tetragonal BaMgPRu (space group #129) was studied in r2SCAN+rVV10, where its interband ε2 (3 eV) equals 9.5 and its interband ε2 (5 eV) equals 5.0.

Within r2SCAN, trigonal H₂Pa₂SSe (space group #164) is found to have an interband ε2 (0.5 eV) of 44, an interband ε2 (0.75 eV) of 32, an interband ε2 (1 eV) of 23, an interband ε2 (1.25 eV) of 17, an interband ε2 (1.5 eV) of 15 and an interband ε2 (2 eV) of 5.7.

Within r2SCAN, orthorhombic CuSc₂Zn₃ (space group #25) is found to have an interband ε2 (3 eV) of 7.5 and an interband ε2 (5 eV) of 12.

Within r2SCAN, monoclinic Au₃Cu₂Pd₄ (space group #12) is found to have an interband ε2 (3 eV) of 10 and an interband ε2 (5 eV) of 5.1.

Within r2SCAN, V3Ru7 (space group Immm) is found to have an interband ε2 (0.5 eV) of 111, an interband ε2 (0.75 eV) of 72, an interband ε2 (1 eV) of 85, an interband ε2 (1.25 eV) of 73, an interband ε2 (1.5 eV) of 61 and an interband ε2 (2 eV) of 55.

tetragonal Cu₂InTm₂ (space group #127) was studied in r2SCAN, where its interband ε2 (3 eV) equals 11 and its interband ε2 (5 eV) equals 5.9.

Within r2SCAN, NbPtZn (space group P63/mmc) is found to have an interband ε2 (0.5 eV) of 24, an interband ε2 (0.75 eV) of 17, an interband ε2 (1 eV) of 28, an interband ε2 (1.25 eV) of 46, an interband ε2 (1.5 eV) of 51 and an interband ε2 (2 eV) of 35.

tetragonal BaO₂Pd (space group #123) was studied in r2SCAN, where its interband ε2 (0.5 eV) equals 0.41, its interband ε2 (0.75 eV) equals 0.10, its interband ε2 (1 eV) equals 0.27, its interband ε2 (1.25 eV) equals 2.7, its interband ε2 (1.5 eV) equals 3.5 and its interband ε2 (2 eV) equals 1.2.

Within r2SCAN, tetragonal Ca₅Ga₂Pt (space group #140) is found to have an interband ε2 (0.5 eV) of 64, an interband ε2 (0.75 eV) of 41, an interband ε2 (1 eV) of 35, an interband ε2 (1.25 eV) of 22, an interband ε2 (1.5 eV) of 14 and an interband ε2 (2 eV) of 11.

Within r2SCAN, tetragonal AgLa₂Zn₇ (space group #115) is found to have an interband ε2 (0.5 eV) of 97, an interband ε2 (0.75 eV) of 52, an interband ε2 (1 eV) of 37, an interband ε2 (1.25 eV) of 27, an interband ε2 (1.5 eV) of 21 and an interband ε2 (2 eV) of 14.

Within r2SCAN, monoclinic As₄Ni₇Ti₃ (space group #12) is found to have an interband ε2 (0.5 eV) of 55, an interband ε2 (0.75 eV) of 43, an interband ε2 (1 eV) of 34, an interband ε2 (1.25 eV) of 29, an interband ε2 (1.5 eV) of 27 and an interband ε2 (2 eV) of 24.

trigonal Al₂Au₂BaMg (space group #164) was studied in r2SCAN, where its interband ε2 (3 eV) equals 15 and its interband ε2 (5 eV) equals 4.5.

orthorhombic HfScZr₄ (space group #71) was studied in r2SCAN, where its interband ε2 (3 eV) equals 24 and its interband ε2 (5 eV) equals 7.6.

Within r2SCAN, monoclinic Cu₃Rh₂Sr₂ (space group #12) is found to have an interband ε2 (0.5 eV) of 39, an interband ε2 (0.75 eV) of 34, an interband ε2 (1 eV) of 33, an interband ε2 (1.25 eV) of 29, an interband ε2 (1.5 eV) of 22 and an interband ε2 (2 eV) of 14.

Within r2SCAN, orthorhombic BaGa₂Si₂ (space group #62) is found to have an interband ε2 (0.5 eV) of 19, an interband ε2 (0.75 eV) of 11, an interband ε2 (1 eV) of 9.2, an interband ε2 (1.25 eV) of 11, an interband ε2 (1.5 eV) of 12 and an interband ε2 (2 eV) of 22.

Within r2SCAN, Pt2RhAl (space group Fmmm) is found to have an interband ε2 (3 eV) of 16 and an interband ε2 (5 eV) of 6.1.